Compound & Space group & Case & Functional & Ratio of the maximum n-type power factor along the best axis to the worst-axis power factor at the same carrier concentration (AMSET, 600 K) & Maximum n-type thermoelectric figure of merit at 600 K for an assumed κ_L & Deformation potential Ξ of the conduction band [eV] & Optical dielectric constant (AMSET input) & ε_static as supplied to AMSET \\
\hline
Cu2HgSiSe2S2 & C2 & temperature: 600, carriers: electrons, doping: 19 & r2SCAN & 1.8 & 0.20 & 5.4 & 9.6 & 14.6 \\